Computed values

MACE-MPA-0 (machine-learned potential) run on SnGeSi2O8 [C2] finished: unit cell volume (24 atoms) = 402.1 Å³, volume per atom = 16.76 Å³
r2SCAN+rVV10 run on Ni2SiTe4 [C2/m] finished: unit cell volume (Z = 2) = 318.8 Å³
OFR2 run on Sr2AlNbO6 [Fm-3m] finished: unit cell volume (40 atoms) = 469.7 Å³, volume per atom = 11.74 Å³
DFT (r2SCAN) run on LiAlS2 [P212121] finished: unit cell volume = 327.5 Å³, number of formula units Z = 4, volume per atom = 20.47 Å³